Sc-Ag-Mg-Al compound Sc4Ag2MgAl (R-3m) by BEEF-vdW => average volume per atom 21.1 Å3/atom
TlAc3O6 (thallium actinium oxide) (Cmc21) by HSE06 => average volume per atom 18.2 Å3/atom